Computed values

When the (001) facet of strontium metaphosphate (SrP2O6) (P21/c) (Sr-terminated, with O beneath, from the bulk band edges) is calculated with hybrid DFT (HSE06), the surface electron affinity (EA) is -0.89 eV.
We ran DFT (r2SCAN) on Th7Ru3 (P63mc) and found that its density of states at the Fermi level is 0.92 per eV per atom.
When holes in CaAu2GeSe4 (I222) is calculated with HSE06+SOC, the thermopower at 900 K for a doping level of 1e+18 cm⁻³ is 573 μV K⁻¹, the thermopower at 900 K for a doping level of 1e+19 cm⁻³ is 375 μV K⁻¹, the thermopower at 900 K for a doping level of 1e+20 cm⁻³ is 186 μV K⁻¹ and the thermopower at 900 K for a doping level of 1e+21 cm⁻³ is 53 μV K⁻¹.
We ran DFT (r2SCAN) on TaRuP (Pnma) and found that its volume per atom is 13.9 Å³ per atom.
We ran hybrid DFT (HSE06) on V5Ru2Fe(100) (I4/mmm) (6.2 Å thick film) and found that its theoretical bandgap energy is 0.00 eV.
We ran DFT (r2SCAN) on NaCu2AsSe4 (I-42m) and found that its mean Bader charge on sodium atoms is 0.85 e, its mean Bader charge on copper atoms is 0.44 e, its mean Bader charge on arsenic atoms is 0.61 e and its mean Bader charge on selenium atoms is -0.58 e.
When SnGeO4 (I41/amd) is calculated with DFT (r2SCAN), the effective mass of electrons is 0.20 m0.
When Cd3Zn3S2Se4 (P3m1) is calculated with PET-OMat-S (machine-learned potential) (remark: without LO-TO splitting), the top zone-centre optical mode is 299 cm⁻¹.
When SrBiBS4 (C2/m) is calculated with r2SCAN+SOC, the r2SCAN band gap with spin-orbit coupling is 1.67 eV.
When CsCN3O6 (P21/c) is calculated with DFT (r2SCAN), the hull distance is 473 meV per atom, the cohesive energy per atom is 4.02 eV per atom and the volumetric mass density is 2.92 g/cm3.
When RbSrBO3 (P63/mmc) is calculated with hybrid DFT (HSE06), the theoretical lowest direct bandgap is 4.84 eV and the theoretical band gap with SOC is 4.84 eV.
We ran r2SCAN shifted to the HSE06 gap on Na5GdMo4O16 (I41/a) and found that its static refractive index n(0) is 1.90, its high-frequency dielectric constant ε∞ is 3.62, its real part of the complex refractive index at 589 nm is 1.95, its static electronic birefringence is 0.003, its birefringence at a wavelength of 589 nm is 0.004 and its νd is 30.
When YAlGe (Cmcm) is calculated with DFT (r2SCAN), the incompressibility is 88 GPa.
We ran G0W0@r2SCAN (with r2SCAN's spin-orbit coupling added) on Mg2InSbTe2 (P3m1) and found that its minimum vertical band gap from one-shot GW with spin-orbit coupling is 1.38 eV and its theoretical ΔEg (direct minus fundamental, SOC-corrected G0W0) is 0.00 eV.
When NaSn2Cl5 (Pnnm) is calculated with r2SCAN+rVV10, the vibrational free energy at 50 K is 23 meV per atom, the vibrational free energy at 100 K is 17 meV per atom, the vibrational free energy at 200 K is -9 meV per atom, the vibrational free energy at 298 K is -46 meV per atom, the vibrational free energy at 600 K is -203 meV per atom and the vibrational free energy at 1000 K is -472 meV per atom.
When Pt2CuZn4 (P21/c) is calculated with DFT (r2SCAN), the free-carrier plasma frequency is 5.94 eV, the square root of the mean-square Fermi velocity is 8.85 ×10⁵ m/s, the electrical resistivity times electron MFP is 13.2 ×10⁻¹⁶ Ω m², the lowest plasma frequency ωp is 4.58 eV, the highest plasma frequency ωp in any direction is 6.63 eV and the ρλ along the most favorable axis is 10.6 ×10⁻¹⁶ Ω m².